Simulation summary

We ran r²SCAN on tetragonal CIn$_2$Ti$_4$ in I4$_1$/amd and found that its worst-axis ρ$_{0λ}$ is 29.4 ×10⁻¹⁶ Ω m² and its transport spin polarization is -20 %. When monoclinic B$_8$NbV in C2/m is calculated with HISS, the calculated band gap is 0.00 eV. When rhombohedral Bi$_3$Se$_4$ in R$\bar{3}$m (-3% biaxial strain in the (0001) plane, other dimensions held) is calculated with DFT-LDA, the DOS within ~0.2 eV of E$_F$ is 0.464 states/eV per atom, the strain-induced change in total energy is 23.75 meV per atom and the half-trace of the in-plane stress tensor (compression negative) is -4.915 GPa. When monoclinic CuF$_6$MgSr in C2/c is calculated with r²SCAN+U, the energy above hull (E$_{hull}$) is 39 meV per atom and the density is 3.86 g/cm^3. When rhombohedral CaGa$_4$NiPd$_2$ in R$\bar{3}$m is calculated with r²SCAN, the real permittivity ε′ at 633 nm is -3.0 and the ε″(633 nm) is 11. We ran r²SCAN+U+rVV10 on tetragonal Cl$_4$KTlV in I4mm and found that its electron effective mass is 1.40 m_0. We ran PET-OMat-S (machine-learned potential) on rhombohedral GaInSb$_7$Ti$_5$ in R3m and found that its atomic volume is 25.8 Å³ per atom. When trigonal As$_4$Ca$_3$Cu$_2$Zn$_2$ in P$\bar{3}$m1 is calculated with r²SCAN, the Ca root mean square displacement (1D RMSD) at 298 K is 0.095 Å, the Cu root mean square displacement (1D RMSD) at 298 K is 0.097 Å, the Zn root mean square displacement (1D RMSD) at 298 K is 0.105 Å and the As root mean square displacement (1D RMSD) at 298 K is 0.087 Å. We ran r²SCAN+rVV10 on trigonal ordered Sr$_{0.5}$Ca$_{0.5}$AgBi in P$\bar{3}$m1 and found that its Fermi-level density of states is 0.024 per eV per atom. When hexagonal BaCl$_2$ in P$\bar{6}$2m (at 300 K) is calculated with r²SCAN+rVV10, the a-axis lattice thermal conductivity of a single 100 nm grain is 0.68 W/m-K, the κ$_L$ ∥ b (within one 100 nm grain) is 0.68 W/m-K and the grain-interior phonon thermal conductivity parallel to c at 100 nm grain size is 0.74 W/m-K. We ran r²SCAN on orthorhombic ordered In$_{0.75}$Ga$_{0.25}$ in Imm2 and found that its ε$_2$ at 3 eV excluding the intraband (Drude) term is 3.9 and its ε$_2$ at 5 eV excluding the intraband (Drude) term is 0.95. We ran r²SCAN+rVV10 on cubic FeCo(110) on rhombohedral LaCuO$_3$(10$\bar{1}$4) and found that its work of separation (WoS) is 3.68 J m-2, its shortest distance across the interface is 1.98 Å and its V$_{CPD}$ is -0.767 eV. We ran r²SCAN on ScHfNiRh in F-43m and found that its calculated band gap is 0.00 eV. When tetragonal PbSnTe$_2$ in P4/nmm (2 + 2 superlattice) is calculated with HSE, the calculated band gap is 0.67 eV. When tetragonal BeS in P4$_2$/mnm (at 300 K) is calculated with r²SCAN, the median mean free path of heat carriers is 99 nm, the median v$_g$ of heat-carrying phonons is 4.3 km/s and the median phonon scattering time for heat-carrying modes is 23 ps. When monoclinic O$_{20}$Sn$_9$Ti in C2/m is calculated with r²SCAN, the density is 6.67 g/cm^3, the E$_{compound}$ − E$_{competing}$ phases is 11 meV per atom and the cohesive energy E$_c$ is 5.03 eV atom⁻¹.